Calculated properties

Formula  Symmetry  System  experimental value  Functional  Result
CdZn₄Se₅(120)  I-4  -  -  r2SCAN  surface ionization energy 5.96 eV
Rb₂Pt₃NpO₁₂  R-3m  -  -  HSE06  sizes of the largest moments within atomic spheres (O) 0.31 μB; sizes of the largest moments within atomic spheres (Pt) 0.27 μB
CrAmI₆  C2/m  -  -  r2SCAN+U+rVV10  sizes of spin moments (with spin-orbit coupling, Cr) 3.28 μB; sizes of spin moments (with spin-orbit coupling, Am) 5.87 μB; net spin moment (with spin-orbit coupling) 8.92 μB per formula unit
CsRbNpS₃  C2/c  -  -  r2SCAN+rVV10  other spins edge below the valence band top 0.72 eV; other spins edge above the conduction band bottom 1.14 eV
CaMn2O4  P21/m  -  CaMn2O4 (marokite, Pbcm): refractive index 2.42 (single crystal, at 589 nm, middle principal value, approximate value)  r2SCAN+U shifted to the HSE06 gap  refractive index at long wavelengths 1.99; electronic permittivity 3.96; refractive index at 589 nm 2.05; birefringence at long wavelengths 0.252; birefringence at 589 nm 0.280; Abbe number 24
Rb2MoO4  Pnma  -  -  HSE06  electronic permittivity 2.55; refractive index 1.60; birefringence 0.023; reflectance below the gap 0.053; electronic polarisability 11.6 Å³ per formula unit
RaHgBr4  I41/amd  -  -  r2SCAN+rVV10  mean Bader charge (Ra) 1.62 e; mean Bader charge (Hg) 0.74 e; mean Bader charge (Br) -0.59 e
Y₃IrPt₂Zn₃  P-62m  recoil-free γ-ray resonance absorption by iridium-193  -  r2SCAN  isomer shift against Ir metal (Ir) 1.21 mm/s